{"compound": "silver neptunium bromide AgNpBr₅", "space_group": "C2/c", "method": "r²SCAN+rVV10", "VB1–VB2 splitting in the spin channel of the VBM [eV]": 0.04}
{"compound": "CF/GaS heterobilayer", "method": "r²SCAN+rVV10", "binding energy between the layers [meV/Å^2]": 13.3, "interlayer spacing [Å]": 3.00}
{"compound": "SnGe₆Se₈", "space_group": "R3̄", "method": "r²SCAN+rVV10", "E_exfol [meV/Å^2]": 18.1, "E_exfoliation [meV atom⁻¹]": 88, "single-layer ionization energy (IE) [eV]": 5.64}
{"compound": "Hg₄Te₂SeS", "space_group": "I4̄2m", "system": "p-type conduction", "method": "HSE06 + spin-orbit coupling", "maximum PF/τ at 300 K [×10¹⁰ W/(m K² s)]": 4.0, "maximum PF/τ at 600 K [×10¹⁰ W/(m K² s)]": 15, "maximum PF/τ at 900 K [×10¹⁰ W/(m K² s)]": 32}
{"compound": "intermetallic MgMnRhPt", "space_group": "F4̄3m", "method": "LDA", "V/N [A^3/atom]": 14}
{"compound": "barium palladium antimonide BaPdSb₂", "space_group": "Cmcm", "system": "(131) surface, Pd termination above Sb", "method": "r²SCAN+rVV10", "surface energy [J m-2]": 0.7}
{"compound": "intermetallic TiCuAuAl", "space_group": "F4̄3m", "method": "r²SCAN", "mean Bader charge on titanium atoms [e]": 1.45, "mean Bader charge on copper atoms [e]": -0.76, "mean Bader charge on gold atoms [e]": -2.20, "mean Bader charge on aluminum atoms [e]": 1.51}
{"compound": "calcium thallium iodide CaTl₂I₄", "space_group": "C2/m", "method": "PBEsol", "frequency of the lowest Γ-point optical mode (negative values denote imaginary frequencies) [1/cm]": 23.26, "relative permittivity ε_r (electronic contribution, averaged over directions)": 5.039, "n_avg (long-wavelength limit, mean over directions)": 2.245}
{"compound": "CdGeI4", "space_group": "C2/m", "method": "G0W0@r²SCAN (with r²SCAN's spin-orbit coupling added)", "calculated G0W0+SOC direct band gap [eV]": 3.17, "calculated E_g,dir − E_g (G0W0+SOC) [eV]": 0.25}
{"compound": "TiAs₂O₇", "space_group": "P2₁/c", "system": "absolute temperature 600 K", "method": "r²SCAN", "lattice thermal conductivity [W/(m K)]": 1.7, "κ_lat without phonon-isotope scattering [W/(m K)]": 1.7, "lattice thermal conductivity κ_L for 100 nm grains [W/(m K)]": 1.6, "lattice thermal diffusivity [mm²/s]": 0.65, "constant-volume heat capacity [MJ/(m³ K)]": 2.70, "heat-capacity-weighted relative anharmonic linewidth (% of phonon frequency)": 5.7}
{"compound": "Al₄TeSe₂S", "space_group": "Pm", "method": "r²SCAN+D3(BJ)", "⟨d_NN⟩ (Al site, 4-fold coordination) [Å]": 2.493}
{"compound": "NiAl(110)/SnO₂(101)", "method": "r²SCAN+rVV10", "remark": "the interface didn't stay intact; this method failed its lab check", "ideal work of separation [J m-2]": 2.48, "min(W_sep, 2γ_metal) [J m-2]": 2.48, "equilibrium contact angle [°]": 76}
{"compound": "intermetallic V₂CuGa", "space_group": "Pmmm", "method": "r²SCAN", "interband part of Im ε(ω) at a photon energy of 3 eV": 19, "interband part of Im ε(ω) at a photon energy of 5 eV": 9.4}
{"compound": "BaZnAl2", "space_group": "R-3m", "method": "r²SCAN", "incompressibility [GPa]": 42}
{"compound": "Ba2AuS3", "space_group": "Immm", "method": "r²SCAN+rVV10", "E_form [eV per atom]": -1.7}
{"compound": "Zr4AuAs", "space_group": "P4/mcc", "method": "r²SCAN", "shear modulus G [GPa]": 59.1, "Young's modulus [GPa]": 154, "Poisson ratio (ν)": 0.30, "mass per unit volume [g/cm³]": 8.60, "incompressibility K [GPa]": 129, "elastic anisotropy index Aᵁ": 0.28}
{"compound": "intermetallic MnAu₅", "space_group": "Cmmm", "system": "in the unit cell of MnPd₅", "method": "PET-OMat-S (machine-learned potential)", "frequency of the lowest Γ-point optical mode (negative values denote imaginary frequencies) [1/cm]": 91.32}
{"compound": "LiCo(SO₄)(OH)", "space_group": "P2₁/c", "method": "r²SCAN+U", "Pugh's ratio B/G": 1.75, "speed of longitudinal sound waves [km/s]": 5.62, "transverse elastic wave velocity v_t [km/s]": 3.20, "mean sound velocity v_m [km/s]": 3.56, "Debye temperature T_D [K]": 492, "minimum lattice thermal conductivity [W/(m K)]": 1.4}
{"compound": "Sc₄Se₃S", "space_group": "Cmmm", "method": "r²SCAN", "plasma energy ħω_p along a [eV]": 2.9, "b-axis plasma energy [eV]": 3.4, "plasma frequency ω_p along c [eV]": 4.3}
{"compound": "iron zinc carbide Fe₃ZnC", "space_group": "R3̄m", "method": "r²SCAN", "elastic stiffness constant C11 [GPa]": 300, "elastic stiffness constant C12 [GPa]": 102, "elastic stiffness constant C13 [GPa]": 105, "elastic stiffness constant C33 [GPa]": 233, "elastic stiffness constant C44 [GPa]": 103, "elastic stiffness constant C14 [GPa]": 24.4}
{"compound": "sodium actinium telluride NaAcTe₂", "space_group": "R3̄m", "method": "r²SCAN+rVV10", "closest Na–Te contact distance [Å]": 3.30, "closest Ac–Te contact distance [Å]": 3.33}
{"compound": "Ti2Rh", "space_group": "I4/mmm", "method": "PBEsol", "frequency of the lowest Γ-point optical mode (negative values denote imaginary frequencies) [1/cm]": 176.8}
{"compound": "barium manganese hafnium oxide Ba₄Mn₃HfO₁₂", "space_group": "R3̄m", "system": "absolute temperature 600 K", "method": "r²SCAN+U", "median mean free path of heat carriers [nm]": 17, "median velocity of the phonons responsible for heat conduction [km/s]": 2.8, "median τ_ph (heat carriers) [ps]": 6.3}
{"compound": "Li4WO5", "space_group": "P-1", "system": "Tb on Li's site, site 2i at 0.07 0.19 0.7", "method": "r²SCAN with HSE06 band edges", "remark": "further charges may be stable", "full width at half maximum of the emission band at 300 K for hole capture at charge +1 [eV]": 0.73}
{"compound": "Ca5Al3", "space_group": "I4/mcm", "method": "r²SCAN", "V/N [A^3/atom]": 31}
{"compound": "Cr5Ge3C", "space_group": "P63/mcm", "system": "-3.6% uniaxial strain along [0001]", "method": "PBEsol+DMFT", "largest lasting magnetic moment of any d shell in the paramagnetic regime [Bohr magnetons]": 0.550, "largest unscreened (instantaneous) d-shell local moment [Bohr magnetons]": 1.994, "quasi-particle mass in units of the bare band mass": 1.504}
{"compound": "EuPS₃", "space_group": "P2₁/c", "method": "r²SCAN", "incompressibility [GPa]": 34}
{"compound": "magnesium tantalum nitride MgTaN₂", "space_group": "I4₁/amd", "method": "r²SCAN", "vibrational free energy F_vib at T = 50 K [meV atom⁻¹]": 72, "vibrational free energy F_vib at T = 100 K [meV atom⁻¹]": 71, "vibrational free energy F_vib at T = 200 K [meV atom⁻¹]": 63, "vibrational free energy F_vib at T = 298 K [meV atom⁻¹]": 49, "vibrational free energy F_vib at T = 600 K [meV atom⁻¹]": -29, "vibrational free energy F_vib at T = 1000 K [meV atom⁻¹]": -188}
{"compound": "TlSnBi", "space_group": "R3m", "method": "LDA (VWN)", "density of electronic states g(E) within roughly 0.2 eV on either side of the Fermi level [states/eV per atom]": 0.383, "Fermi velocity averaged over the Fermi surface [10⁵ m/s]": 6.622}
{"compound": "cesium cerium palladium telluride CsCePdTe₃", "space_group": "Cmcm", "method": "r²SCAN+rVV10", "closest Pd–Te contact distance [Å]": 2.66, "closest Ce–Te contact distance [Å]": 3.06, "closest Cs–Te contact distance [Å]": 3.78}
{"compound": "Cr₅O₂(PO₄)₂", "space_group": "P1̄", "method": "r²SCAN+U shifted to the HSE06 gap", "static index of refraction (electronic only)": 1.84, "electronic contribution to the dielectric constant": 3.37, "n(589 nm)": 1.87, "zero-frequency electronic birefringence Δn(0)": 0.052, "birefringence Δn at 589 nm": 0.061, "constringence": 30}
{"compound": "La8Cu2Al", "space_group": "C2/m", "method": "r²SCAN", "unscreened free-electron (Drude) plasma energy [eV]": 2.64, "smallest principal value of unscreened ħω_p [eV]": 2.35, "lowest volume plasmon energy E_p [eV]": 10.83, "plasmonic quality factor −ε_1/ε_2 at 633 nm": 0.49, "solar absorptance α_s (opaque) [%]": 33, "luminous transmittance T_lum for a 10 nm thin film [%]": 21}